Q: What does DFT (PBEsol) give for ScBiSbInO6 in R3?
A: The static k value is 21.3.

Q: What does r²SCAN+U give for sodium lead vanadium fluoride (NaPbVF6) in P-31c?
A: The F 2p orbital occupancy per atom is 5.6 and the band center ε_2p − E_VBM of occupied F states is -4.72 eV.